Simulation summary

Formula	Space group	Theory	Result
AlGaSb2	P3m1	DFT (PBEsol)	unit cell volume 115.3 Å³; number of formula units Z 1; volume per atom 28.83 Å³
PdNiSi	P-62m	DFT (PBE)	cell volume 114.9 Å³; number of formula units Z 3; volume per atom 12.77 Å³
In2AsSb	P3m1	optB88-vdW	cell volume (4 atoms) 133.4 Å³; volume per atom 33.36 Å³
Ti3SeS	Cmcm	HSE06 hybrid DFT	cell volume V 381.4 Å³; number of formula units Z 4
Ta2TiNbV2C4	Pm	AM05	volume of the conventional unit cell 115.5 Å³; number of atoms in the cell 10; volume per atom 11.55 Å³
Li4Hf3S8	R-3m	r²SCAN+rVV10	unit cell volume (hexagonal axes) 831.6 Å³; number of atoms in the cell 45
Sb4Se4Br3Cl	P3m1	rVV10	volume of the conventional unit cell 361.5 Å³; number of formula units Z 1
GaSeS	P1	DFT (PBEsol)	cell volume (6 atoms) 136.9 Å³
ZrTi2GeO8	Pmmm	r²SCAN+SOC	volume of the unit cell (Z = 1) 129.8 Å³
SrCu2O4	Pmna	DFT (PBEsol)	cell volume V 189.6 Å³; number of atoms in the cell 14; volume per atom 13.54 Å³
Y2RhB6	Pbam	r2SCAN meta-GGA	unit-cell volume (36 atoms) 387.4 Å³; volume per atom 10.76 Å³
PbFeO3	Pm-3m	MS-B86bl	volume of the conventional unit cell (Z = 1) 58.33 Å³
CaYS2	P4/mmm	DFT-LDA	volume of the unit cell (Z = 1) 81.66 Å³
ThMg34B70	P6/m	DFT (PBEsol)	conventional cell volume 1011 Å³; number of formula units Z 1; volume per atom 9.630 Å³
Cs2Ru4As3P	Amm2	r2SCAN meta-GGA	unit cell volume 484.0 Å³; number of formula units Z 2
CaZn2O3	Immm	r2SCAN meta-GGA	volume of the conventional unit cell (12 atoms) 137.7 Å³